First-principles data

Formula & Symmetry & System & Functional & Remark & Result & observed \\
\hline
hexagonal Nb$_{6}$S$_{5}$Te$_{3}$Tl & P$\bar{6}$ & - & r²SCAN+rVV10, for the best-conducting or the mean polarisation & above a zero of ε1 at 0.65 eV that is too damped to count & first plasmon energy E$_{p}$ (best-conducting or mean polarisation) 20.36 eV & - \\
Li3PmSm2Te6 & C2/m & - & r²SCAN+rVV10 & - & m$_{e}$* along a 0.36 m0; electron effective mass along the b axis 0.36 m0; conduction-band effective mass normal to the (001) plane 0.45 m0 & - \\
MnFe3In3GaO12 & C2/c & - & r²SCAN+U & - & E$_{f}$ -1.84 eV per atom & - \\
triclinic Ca$_{2}$V$_{2}$O$_{7}$ (101)/tetragonal Ba$_{2}$OTe (001) junction & - & - & r²SCAN+rVV10 with HSE06 band edges & - & valence band offset (Ca$_{2}$V$_{2}$O$_{7}$ relative to Ba$_{2}$OTe) -3.01 eV; conduction band offset (Ca$_{2}$V$_{2}$O$_{7}$ relative to Ba$_{2}$OTe) -0.92 eV & - \\
hexagonal aluminum boride (AlB$_{2}$) & P6/mmm & -0.5% axial strain in the [0001] direction & r2SCAN & - & V/N 8.4 Å³/atom & - \\
amorphous silicon-arsenic-tellurium-selenium (11 at.% Si, 34 at.% As, 19.8 at.% Te and 35.2 at.% Se) & - & - & a learned potential & - & mass per unit volume 4.225 g/cm3; atomic number density 31.169 atoms/nm³; average coordination number 2.585 & - \\
Ca5MgS6 & C2/m & at 300 K & r2SCAN & - & phonon frequency below which 50% of the heat is carried for a grain size of 100 nm 107 cm⁻¹; phonon frequency below which 90% of the heat is carried for a grain size of 100 nm 231 cm⁻¹ & - \\
β-N$_{4}$Si$_{3}$ & - & - & r2SCAN & - & largest phonon frequency in the Brillouin zone 1144 cm⁻¹; highest longitudinal-optic mode frequency at the Brillouin zone centre 1144 cm⁻¹; phonon band centre 625 cm⁻¹; Debye characteristic temperature from the first moment of the phonon spectrum 1199 K; widest phononic band gap 120 cm⁻¹; vibrational energy at 0 K 116.3 meV/atom & N4Si3 (amorphous): Debye temperature 985 K \\
baddeleyite (O$_{2}$Zr) & - & C$_{\mathrm{O}}$-Ta$_{\mathrm{Zr}}$ complex & HSE06 & the host may rearrange around C_O–Ta_Zr(+7); C_O–Ta_Zr(+7) may not be converged; C_O(+6) may not be converged & association energy (positive if bound) for Fermi level at the host's own trapped hole's level -1.03 eV & - \\
monoclinic ordered Ga$_{0.25}$Al$_{0.75}$N & Pm & - & r2SCAN & - & bulk elastic modulus 208 GPa & - \\
triclinic CdO$_{7}$P$_{2}$Yb & P$\bar{1}$ & - & r2SCAN & - & P 3p orbital occupancy per atom 1.0; occupied P 3p band center relative to the Fermi level -9.66 eV; O 2p orbital occupancy per atom 4.7; occupied O 2p band center relative to the Fermi level -7.47 eV & - \\
hexagonal CuAlO$_{2}$ (10$\bar{1}$0) covered by tetragonal W$_{2}$B (001) & - & - & r²SCAN+rVV10 & - & d$_{min}$ (film–substrate) 2.02 Å; interface dipole (ID) 0.54 eV & - \\
Rb2CaPbCl6 & P21/c & - & HSE06 & - & calculated minimum direct energy gap 5.47 eV; calculated E$_{g}$ (with SOC) 4.54 eV; calculated direct gap E$_{g}$,dir with spin-orbit coupling included 4.60 eV & - \\
tetragonal cobalt iron telluride (CoFe$_{4}$Te$_{4}$) & I4 & - & r2SCAN & - & E$_{f}$ -0.08 eV per atom & - \\
rhombohedral Al$_{5}$N$_{2}$P$_{2}$Sb & R3m & +2.25% axial strain in the [11$\bar{2}$0] direction & PBEsol & - & frequency of the lowest Γ-point optical mode (negative values denote imaginary frequencies) 42.49 cm⁻¹ & - \\
triclinic C$_{16}$H$_{24}$Cu$_{3}$N$_{2}$O$_{22}$ & P$\bar{1}$ & - & r²SCAN+rVV10 & - & Curie temperature (Tc) 0.34 K; T$_{MF}$ 2.1 K; Curie–Weiss temperature -1.5 K; magnon bandwidth 1.1 meV & - \\
NbWMo & Fmm2 & - & r2SCAN & - & Re(ε) at 633 nm -4.0; imaginary part of the dielectric constant at a wavelength of 633 nm 26 & - \\
1T-ZrSe2 & P-3m1 & Ho on Zr's site, in the growth that favours it most & r²SCAN+rVV10 with HSE06 band edges & - & defect formation energy at the valence band maximum (q = 0) 1.03 eV; defect formation energy at the valence band maximum (q = -1) 1.04 eV & - \\
monoclinic La$_{6}$S$_{2}$SbTe$_{3}$ & C2/m & - & r²SCAN+rVV10 & - & La 5d orbital occupancy per atom 2.1; La 4f orbital occupancy per atom 0.2; occupied La 4f band center relative to the Fermi level -2.19 eV; Sb 5s orbital occupancy per atom 1.4; occupied Sb 5s band center relative to the Fermi level -9.40 eV; Sb 5p orbital occupancy per atom 3.6 & - \\
AlSe & R-3m & - & r²SCANh & - & calculated bandgap energy 1.93 eV & - \\
amorphous IGZO (In:Ga:Zn = 76:18:6) & - & - & r²SCAN+rVV10 & a learned potential made the glass; this method failed its lab check; its conductivities tend to be low & harmonic (Allen-Feldman) thermal conductivity at 600 K 0.866 W m-1 K-1 & - \\
orthorhombic thallium rhodium protactinium sulfide (TlRhPaS$_{3}$) & Cmcm & - & r2SCAN & - & Re(ε) at 633 nm 5.9; imaginary part of the dielectric constant at a wavelength of 633 nm 7.7 & - \\
half-Heusler IrSbZr & - & - & the RPA on a second structure type (on r²SCAN's orbitals) & - & relative energy of the PbFCl-type phase in the random-phase approximation 320 meV/atom; unsigned energy difference vs. the PbFCl-type structure (RPA) 320 meV/atom & - \\
monoclinic AuBa$_{6}$NP$_{2}$ & P2$_{1}$/c & - & HSE06 & - & calculated E$_{g}$ (with SOC) 0.08 eV & - \\
NiV2Te2O10 & P-1 & (101) surface, ending in O over half a plane of Te and O & r²SCAN+U & - & m$_{loc}$ of the uppermost Ni sites 1.66 μ_B & - \\
CeAu2In & Fm-3m & - & r2SCAN & - & total magnetic moment per atom 0.00 μB per atom & - \\
zircon-type O$_{4}$ScV & I4$_{1}$/amd & - & r2SCAN & - & vibrational Helmholtz free energy at 50 K 74 meV/atom; vibrational Helmholtz free energy at 100 K 73 meV/atom; vibrational Helmholtz free energy at 200 K 65 meV/atom; vibrational Helmholtz free energy at 298 K 49 meV/atom; vibrational Helmholtz free energy at 600 K -32 meV/atom; vibrational Helmholtz free energy at 1000 K -195 meV/atom & - \\
monoclinic lithium barium titanium fluoride (LiBaTiF$_{6}$) & C2/c & - & r²SCAN+U & - & NN Ti–F separation 1.97 Å; NN Li–F separation 2.00 Å; NN Ba–F separation 2.60 Å & - \\
Nb2Fe & I4/mmm & (100) surface, 6.2 Å film & PBEsol & - & electronic DOS in a window of about ±0.2 eV centered on the Fermi energy 1.233 states/eV per atom; spin polarization near the Fermi level -3.69 %; largest on-site spin moment 1.376 μ_B & - \\
orthorhombic Sc$_{6}$PdPt$_{5}$ intermetallic & Cmmm & - & r2SCAN & - & ⟨q$_{Bader}$⟩(Sc) 1.67 e; ⟨q$_{Bader}$⟩(Pd) -1.25 e; ⟨q$_{Bader}$⟩(Pt) -1.76 e & - \\
monoclinic nickel rhodium arsenide (NiRhAs$_{4}$) & P2$_{1}$/c & - & r2SCAN & - & ε″ (interband, 0.5 eV) 58; ε″ (interband, 0.75 eV) 29; ε″ (interband, 1 eV) 19; ε″ (interband, 1.25 eV) 20; ε″ (interband, 1.5 eV) 25; ε″ (interband, 2 eV) 29 & - \\
tetragonal BCaCsN$_{2}$ & I$\bar{4}$m2 & - & PBEsol & - & electron band mass 0.49 m0 & - \\